Calculated properties

PuFe2GeC [Cmcm] was studied in DFT-r2SCAN, where its convex hull distance ΔE_hull equals 49 meV per atom, its cohesive energy per atom equals 5.05 eV atom⁻¹, its DOS at E_F equals 0.94 per eV per atom, its bare linear specific-heat coefficient γ_b equals 11.05 mJ/(mol K²), its ρ equals 10.17 g/cc and its ΔE_f with SOC equals -0.254 eV atom⁻¹.